Calculated properties

1. paramontroseite VO2 in Pnma: DFT-r2SCAN magnetic moment per atom 0.33 μ_B/atom